Simulation summary

Task: estimate the r2SCANh result for YTiTaO₆ (P312).
Answer: E_form -3.5 eV atom⁻¹

Q: What does r²SCAN give for ZrTaPd₄ (Cmmm)?
A: The ⟨q_Bader⟩(Zr) is 1.79 e, the ⟨q_Bader⟩(Ta) is 1.49 e and the ⟨q_Bader⟩(Pd) is -0.82 e.

Task: estimate the r2SCAN+rVV10 result for P63/mmc Ru(10-10) on I4/m Nb5Te4(110).
Answer: work of separation 2.58 J/m², shortest nearest-neighbor distance across the interface 2.44 Å and contact potential 0.800 eV

Task: estimate the PET-OMAD-S+D3(BJ) (machine-learned potential) result for Bi₇SbTe₁₂ (Pm).
Answer: bulk elastic modulus 43 GPa

Q: What does r²SCAN give for CaAlB3O7 (Cmme)?
A: The modulus of elasticity in shear is 130 GPa, the Young's modulus E is 319 GPa, the Poisson ratio (ν) is 0.23, the density is 3.45 g/cc, the bulk modulus is 197 GPa and the universal anisotropy is 0.31.
As measured, it has a density of 3.37 g/cm³ (johachidolite).

Q: What does r²SCAN give for Y3RhB7 (Cmcm)?
A: The optical dielectric constant (real part, 633 nm) is 6.6 and the absorptive part ε2 of the complex permittivity for 633 nm light is 13.

Task: estimate the r²SCAN result for SrPt₃Al₅ (Cmcm) (remark: metallic, and in good metals electrons carry most of the heat).
Answer: B/G 2.47, longitudinal wave velocity 4.67 km s⁻¹, S-wave velocity VS 2.40 km s⁻¹, Debye velocity 2.68 km s⁻¹, ΘD 301 K and κ_min 0.75 W/m·K

Task: estimate the r²SCAN result for Sc₆Ge₂SiTe₃ (C2/m).
Answer: imaginary dielectric function ε2 (interband only) at 3 eV 12 and imaginary dielectric function ε2 (interband only) at 5 eV 7.5